Computed values

(SF$_3$)(BF$_4$) (Pnma) | HSE06+D3 | unit cell volume: 492.1 Å³ | number of formula units Z: 4